{"formula": "Tm2Ir3Ga9", "sg": "Cmcm", "xc": "DFT-r2SCAN", "unit cell volume (56 atoms) [Å³]": 912.2}
{"formula": "wurtzite BeS", "sg": "P6₃mc, no. 186", "xc": "DFT-r2SCAN", "unit cell volume (4 atoms) [Å³]": 57.96, "volume per atom [Å³]": 14.49}
{"formula": "MoTa2W5", "sg": "Pm", "xc": "DFT-r2SCAN", "unit cell volume (8 atoms) [Å³]": 130.3, "volume per atom [Å³]": 16.29}
{"formula": "monoclinic Cu₂ZrO₃", "sg": "P2₁/m, no. 11", "xc": "rVV10", "unit cell volume [Å³]": 157.0, "number of formula units Z": 2}
{"formula": "tetragonal SrMgZnAl₂", "sg": "I4̄m2, no. 119", "xc": "MACE-MPA-0 (machine-learned potential)", "unit cell volume (Z = 2) [Å³]": 233.8}
{"formula": "hexagonal WTaTiC₃", "sg": "P6̄, no. 174", "xc": "r²SCAN+rVV10", "unit cell volume (6 atoms) [Å³]": 65.33}
{"formula": "tetragonal TaAsO₅", "sg": "P4/nmm, no. 129", "xc": "SevenNet-0 (machine-learned potential)", "unit cell volume (14 atoms) [Å³]": 186.3, "volume per atom [Å³]": 13.31}
{"formula": "trigonal Ta₈Si₃C", "sg": "P3̄m1, no. 164", "xc": "SevenNet-l3i5 (machine-learned potential)", "unit cell volume (12 atoms) [Å³]": 202.8}
{"formula": "tetragonal AgCuAl₂S₄", "sg": "I4̄2m, no. 121", "xc": "PET-MAD-S 1.6 (machine-learned potential)", "unit cell volume [Å³]": 315.5, "number of atoms in the cell": 16, "volume per atom [Å³]": 19.72}
{"formula": "trigonal TaMoS₃Te", "sg": "P3m1, no. 156", "xc": "r²SCAN+D3(BJ)", "unit cell volume [Å³]": 122.1, "number of atoms in the cell": 6, "volume per atom [Å³]": 20.35}
{"formula": "Ge2CN4", "sg": "Aea2", "xc": "optB88-vdW", "unit cell volume (28 atoms) [Å³]": 411.4, "volume per atom [Å³]": 14.69}
{"formula": "rhombohedral RbPbBr₃", "sg": "R3̄, no. 148", "xc": "DFT-r2SCAN", "unit cell volume (hexagonal axes) [Å³]": 1251, "number of atoms in the cell": 30, "volume per atom [Å³]": 41.71}
{"formula": "tetragonal Zr₈SnGe₃", "sg": "I4mm, no. 107", "xc": "HSE12s", "unit cell volume [Å³]": 498.8, "number of atoms in the cell": 24, "volume per atom [Å³]": 20.78}
{"formula": "trigonal CaZn₂P₂", "sg": "P3̄m1, no. 164", "xc": "DFT-r2SCAN", "unit cell volume (Z = 1) [Å³]": 95.05, "volume per atom [Å³]": 19.01}
{"formula": "rhombohedral Na₃Ta₃W₈N₁₆", "sg": "R3̄m, no. 166", "xc": "r²SCAN+rVV10", "unit cell volume (hexagonal axes, Z = 3) [Å³]": 995.4}
{"formula": "hexagonal In₂SeS", "sg": "P6̄m2, no. 187", "xc": "PET-OMAD-S+D3(BJ) (machine-learned potential)", "unit cell volume [Å³]": 208.6, "number of formula units Z": 2}
{"formula": "tetragonal TaNbAl₆", "sg": "P4/mmm, no. 123", "xc": "PET-OMat-S (machine-learned potential)", "unit cell volume [Å³]": 128.1, "number of formula units Z": 1, "volume per atom [Å³]": 16.02}
{"formula": "tetragonal FePb₂", "sg": "I4/mcm, no. 140", "xc": "TM", "unit cell volume [Å³]": 256.5, "number of atoms in the cell": 12}
{"formula": "triclinic CuC₁₂N₄H₈Br₂", "sg": "P1̄, no. 2", "xc": "r²SCAN+rVV10", "unit cell volume (Z = 1) [Å³]": 313.5}
{"formula": "VTaC2", "sg": "R-3m", "xc": "DFT-PBE", "unit cell volume (hexagonal axes) [Å³]": 122.4, "number of atoms in the cell": 12}
{"formula": "MgZn3O4", "sg": "Amm2", "xc": "PET-OMAD-S (machine-learned potential)", "unit cell volume [Å³]": 197.7, "number of atoms in the cell": 16}
{"formula": "monoclinic Zn₃CdHg₆S₂Te₈", "sg": "Cm, no. 8", "xc": "PET-OMat-S (machine-learned potential)", "unit cell volume [Å³]": 1301, "number of formula units Z": 2, "volume per atom [Å³]": 32.52}
{"formula": "tetragonal BVO₄", "sg": "I4̄, no. 82", "xc": "DFT-r2SCAN", "remark": "doubtful", "unit cell volume (12 atoms) [Å³]": 169.4, "volume per atom [Å³]": 14.12}
{"formula": "tetragonal NaLi₂BN₂", "sg": "P4₂/mnm, no. 136", "xc": "DFT-PBE", "unit cell volume (12 atoms) [Å³]": 132.0}